Ba<sub>2</sub>Au<sub>4</sub>ZnSi<sub>3</sub> in No. 115 by r2SCAN => N(E<sub>F</sub>) 0.37 per eV per atom